Computed values

Within r2SCAN+U, Li<sub>2</sub>NiO<sub>4</sub>Si (space group Pc) is found to have an electrons per atom (filled shells, Ni 3d) of 8.2, a band centre from the valence band top (filled shells, Ni 3d) of -2.83 eV, an electrons per atom (filled shells, Si 3p) of 0.9, a band centre from the valence band top (filled shells, Si 3p) of -4.44 eV, an electrons per atom (filled shells, O 2p) of 5.3 and a band centre from the valence band top (filled shells, O 2p) of -2.87 eV. C<sub>4</sub>CdHgN<sub>4</sub>S<sub>4</sub> (space group I-4) was studied in r2SCAN, where its electrons per atom (filled shells, N 2p) equals 3.8, its band centre from the valence band top (filled shells, N 2p) equals -3.43 eV, its electrons per atom (filled shells, S 3p) equals 4.3 and its band centre from the valence band top (filled shells, S 3p) equals -2.13 eV. FeNbTe3 (space group P21/m) was studied in r2SCAN+rVV10, where its electrons per atom (filled shells, Fe 3d) equals 6.6, its band centre from the valence band top (filled shells, Fe 3d) equals -3.11 eV, its electrons per atom (filled shells, Nb 4d) equals 4.3, its band centre from the valence band top (filled shells, Nb 4d) equals -2.58 eV, its electrons per atom (filled shells, Te 5s) equals 1.8 and its band centre from the valence band top (filled shells, Te 5s) equals -11.40 eV. Within r2SCAN, NaTlCrO4 (space group P21/m) is found to have an electrons per atom (filled shells, O 2p) of 4.7 and a band centre from the valence band top (filled shells, O 2p) of -1.99 eV. In<sub>2</sub>Mg<sub>2</sub>Pd (space group I4<sub>1</sub>/amd) was studied in r2SCAN, where its electrons per atom (filled shells, Pd 4d) equals 9.5, its band centre from the Fermi level (filled shells, Pd 4d) equals -3.46 eV, its electrons per atom (filled shells, In 5s) equals 1.4, its band centre from the Fermi level (filled shells, In 5s) equals -5.53 eV, its electrons per atom (filled shells, In 5p) equals 2.6 and its band centre from the Fermi level (filled shells, In 5p) equals -2.80 eV. CsMo<sub>4</sub>O<sub>28</sub>P<sub>7</sub> (space group P-1) was studied in r2SCAN+U, where its electrons per atom (filled shells, Cs 5p) equals 6.0, its band centre from the valence band top (filled shells, Cs 5p) equals -6.78 eV, its electrons per atom (filled shells, Mo 4d) equals 3.5, its band centre from the valence band top (filled shells, Mo 4d) equals -4.47 eV, its electrons per atom (filled shells, P 3p) equals 1.1 and its band centre from the valence band top (filled shells, P 3p) equals -6.50 eV. Ga<sub>2</sub>PtTi<sub>3</sub> (space group P4/mmm) was studied in r2SCAN, where its electrons per atom (filled shells, Ti 3d) equals 2.9, its band centre from the Fermi level (filled shells, Ti 3d) equals -1.80 eV, its electrons per atom (filled shells, Pt 5d) equals 8.9, its band centre from the Fermi level (filled shells, Pt 5d) equals -4.17 eV, its electrons per atom (filled shells, Ga 4s) equals 1.1 and its band centre from the Fermi level (filled shells, Ga 4s) equals -6.97 eV. BiNi<sub>2</sub>Te<sub>3</sub> (space group C2/m) was studied in r2SCAN+rVV10, where its electrons per atom (filled shells, Bi 6s) equals 1.9, its band centre from the Fermi level (filled shells, Bi 6s) equals -11.12 eV, its electrons per atom (filled shells, Bi 6p) equals 3.0, its band centre from the Fermi level (filled shells, Bi 6p) equals -3.29 eV, its electrons per atom (filled shells, Ni 3d) equals 8.9 and its band centre from the Fermi level (filled shells, Ni 3d) equals -2.43 eV. O<sub>15</sub>Pd<sub>5</sub>Sr<sub>6</sub> (space group C2) was studied in r2SCAN, where its electrons per atom (filled shells, Pd 4d) equals 8.0, its band centre from the valence band top (filled shells, Pd 4d) equals -3.95 eV, its electrons per atom (filled shells, O 2p) equals 5.0 and its band centre from the valence band top (filled shells, O 2p) equals -3.14 eV. Within r2SCAN, O<sub>19</sub>Os<sub>6</sub>Yb<sub>4</sub> (space group I23) is found to have an electrons per atom (filled shells, O 2p) of 4.9 and a band centre from the Fermi level (filled shells, O 2p) of -4.71 eV. Within r2SCAN, CuAu5 (space group Cmmm) is found to have an electrons per atom (filled shells, Cu 3d) of 9.8, a band centre from the Fermi level (filled shells, Cu 3d) of -2.30 eV, an electrons per atom (filled shells, Au 5d) of 9.8 and a band centre from the Fermi level (filled shells, Au 5d) of -4.47 eV. Sr2Gd2Ge2O (space group I4/mmm) was studied in r2SCAN, where its electrons per atom (filled shells, Gd 5d) equals 1.8, its band centre from the Fermi level (filled shells, Gd 5d) equals -2.96 eV, its electrons per atom (filled shells, Gd 4f) equals 7.1, its band centre from the Fermi level (filled shells, Gd 4f) equals -5.40 eV, its electrons per atom (filled shells, Ge 4s) equals 1.5 and its band centre from the Fermi level (filled shells, Ge 4s) equals -7.72 eV. Within r2SCAN+U, BiNi<sub>2</sub>O<sub>6</sub>Y (space group R3) is found to have an electrons per atom (filled shells, Ni 3d) of 8.2, a band centre from the valence band top (filled shells, Ni 3d) of -2.51 eV, an electrons per atom (filled shells, O 2p) of 5.0 and a band centre from the valence band top (filled shells, O 2p) of -2.60 eV. MnRhPt6 (space group P4/mmm) was studied in r2SCAN, where its electrons per atom (filled shells, Mn 3d) equals 5.4, its band centre from the Fermi level (filled shells, Mn 3d) equals -3.03 eV, its electrons per atom (filled shells, Rh 4d) equals 8.2, its band centre from the Fermi level (filled shells, Rh 4d) equals -2.71 eV, its electrons per atom (filled shells, Pt 5d) equals 9.0 and its band centre from the Fermi level (filled shells, Pt 5d) equals -3.55 eV. Within r2SCAN, B<sub>3</sub>O<sub>5</sub>Tl (space group C2/c) is found to have an electrons per atom (filled shells, O 2p) of 4.9 and a band centre from the valence band top (filled shells, O 2p) of -3.79 eV. Within r2SCAN, Sr2ZnWO6 (space group I4/m) is found to have an electrons per atom (filled shells, Zn 3d) of 9.9, a band centre from the valence band top (filled shells, Zn 3d) of -4.03 eV, an electrons per atom (filled shells, W 5d) of 3.1, a band centre from the valence band top (filled shells, W 5d) of -4.35 eV, an electrons per atom (filled shells, O 2p) of 5.1 and a band centre from the valence band top (filled shells, O 2p) of -2.27 eV.